[DFT-LDA] orthorhombic Mn3Fe2RuAs3 in No. 38: total spin moment per formula unit = 12.42 μB
[r2SCAN meta-GGA] rhombohedral VAl2B4 in No. 166: total magnetic moment per formula unit = 0.00 μB